Computed values

Calculations on Ir2Ag3 [R-3m] with HSE12s yield a lowest optical phonon at the zone centre (negative if imaginary) of 35.35 cm⁻¹.
Calculations on skippenite (Bi2Se2Te) with r²SCAN+D3(BJ) yield a lowest optical phonon at the zone centre (negative if imaginary) of 41.97 cm⁻¹.
In the lab, Ba (Im-3m) shows a longitudinal speed of sound of 2080 m/s (295 K), a transverse speed of sound of 1160 m/s (W type (bcc)) and a Debye temperature of 110.5 K. With revPBE, we obtain for Ba [Im-3m, No. 229] a longitudinal speed of sound of 2.10 km/s, a transverse speed of sound of 1.24 km/s and a Debye temperature of 95.7 K.
With DFT (r2SCAN), we obtain for Ca2MnAlS5 [Cmc21] a bulk over shear modulus of 1.95, a longitudinal sound speed of 5.50 km/s, a transverse sound speed of 3.04 km/s, a mean sound speed of 3.38 km/s, a Debye temperature of 366 K and a minimum lattice thermal conductivity of 0.85 W/(m K).
Calculations on AlAuTa [P63/mmc, No. 194] with DFT (r2SCAN) yield a lowest optical phonon at the zone centre (negative if imaginary) of 61.78 cm⁻¹.
Calculations on TiSnSe2Te2 [P2/m, No. 10] with r²SCAN+rVV10 yield an energy of formation of -0.63 eV/atom.
Calculations on the Ta 4f core level of A15 AuTa3 (reference: tantalum, in space group 229) with DFT (r2SCAN) yield a binding energy from the Fermi level of 22.38 eV, a binding energy shift of 0.78 eV, an initial state part of the shift of 0.85 eV and a screening part of the shift of -0.07 eV.
Calculations on a film of Bi2MoO6(120) on ScAl3N4(010) [wurtzite (11-20)] with r²SCAN+rVV10 with HSE06 band edges yield a valence offset (film less substrate) of -1.44 eV and a conduction offset (film less substrate) of -3.44 eV.
With r²SCAN+rVV10 shifted to the HSE06 gap, we obtain for C13H10N4S [C2/c, No. 15] a refractive index at long wavelengths of 1.90, an electronic permittivity of 3.60, a refractive index at 589 nm of 2.03, a birefringence at long wavelengths of 0.356, a birefringence at 589 nm of 0.519 and an onset of direct absorption at 1 per μm of 2.28 eV.
Calculations on PdTeSe4 [P2/m, No. 10] with DFT (PBEsol) yield an energy of formation of -0.17 eV/atom.
With DFT (r2SCAN), we obtain for Zr6C5O [C2/m, No. 12] a plasma energy of 4.8 eV, a root mean square Fermi speed of 0.74 ×10⁶ m/s, a states of both spins at Fermi level of 0.21 per eV per atom, an electron phonon coupling lambda of 0.37, a transport electron phonon coupling of 0.42 and a phonon energy below which half of the transport coupling lies of 43 meV.
With r²SCAN+rVV10, we obtain for Li2CeI6 [P-31m] a distance to the next valence band of 0.05 eV.
With hybrid DFT (HSE06), we obtain for the (100) Cu2Y3 surface [Cmmm, No. 65] (slab thickness = 8.9 Å) a calculated band gap of 0.00 eV.
Calculations on W2SrSi2C [P4/mmm, No. 123] with DFT (PBEsol) yield a lowest optical phonon at the zone centre (negative if imaginary) of 129.8 cm⁻¹, a resistivity from phonons at 300 K (in the basal plane) of 31.35 μΩ cm, a resistivity from phonons at 300 K (along c) of 115.6 μΩ cm, an electron-phonon coupling constant λ of 0.548 and an electrons' mean free path at 300 K of 4.540 nm.
Calculations on the (001) RhBaN surface [P42/mmc, No. 131] (terminated by half a plane of Ba over RhN) with DFT (r2SCAN) yield a work function of 1.35 eV.
With rVV10, we obtain for SeICl [P1, No. 1] a lowest optical phonon at the zone centre (negative if imaginary) of 29.27 cm⁻¹.